Task: estimate the r2SCAN result for Fe2Sb in R-3m.
Answer: conventional cell volume (hexagonal axes, 54 atoms) 861.8 Å³

Q: What does r2SCAN give for intermetallic LiPtInGa in No. 216?
A: The conventional cell volume is 256.2 Å³ and the number of atoms in the cell is 16.

Q: What does r2SCAN give for Hg2Cd3Se4Te in No. 160?
A: The conventional cell volume (hexagonal axes) is 909.8 Å³ and the number of atoms in the cell is 30.

Q: What does HSE06 give for SnCdTeO6 in No. 146?
A: The conventional cell volume (hexagonal axes) is 377.7 Å³, the number of atoms in the cell is 27 and the volume per atom is 13.99 Å³.

Task: estimate the LAK result for Zn5Se2Te3 in No. 119.
Answer: conventional cell volume 549.7 Å³ and number of formula units Z 2

Q: What does SevenNet-l3i5 (machine-learned potential) give for Ge3Si in No. 51?
A: The conventional cell volume (8 atoms) is 182.2 Å³.

Task: estimate the PET-OMAD-S (machine-learned potential) result for Ta2NbW5 in Amm2.
Answer: conventional cell volume (Z = 4) 522.0 Å³ and volume per atom 16.31 Å³

Q: What does SevenNet-l3i5 (machine-learned potential) give for intermetallic Au2SnBi2 in No. 11?
A: The conventional cell volume is 271.1 Å³ and the number of formula units Z is 2.

Q: What does PBEsol give for Fe2NiSn3 in Cmmm?
A: The conventional cell volume (Z = 2) is 202.9 Å³.

Task: estimate the r2SCAN result for Be2GeSiAs4 in I-4.
Answer: conventional cell volume 309.6 Å³, number of formula units Z 2 and volume per atom 19.35 Å³

Task: estimate the r²SCAN+rVV10 result for MgCdBF7 in No. 148.
Answer: conventional cell volume (hexagonal axes, 60 atoms) 697.8 Å³ and volume per atom 11.63 Å³

Task: estimate the r²SCAN+U result for Li2MgPuO4 in I-4m2.
Answer: conventional cell volume 175.8 Å³, number of formula units Z 2 and volume per atom 10.99 Å³

Q: What does rVV10 give for indium aluminum telluride (InAlTe3) in No. 11?
A: The conventional cell volume is 356.6 Å³, the number of formula units Z is 2 and the volume per atom is 35.66 Å³.

Q: What does r²SCAN+rVV10 give for Mg4RhNi in I422?
A: The conventional cell volume is 209.2 Å³ and the number of formula units Z is 2.

Q: What does PBEsol give for cesium cadmium tin selenide (Cs2CdSn3Se8) in No. 19?
A: The conventional cell volume is 1851 Å³ and the number of formula units Z is 4.

Task: estimate the PBEsol result for Nb in Im-3m.
Answer: conventional cell volume 34.90 Å³ and number of atoms in the cell 2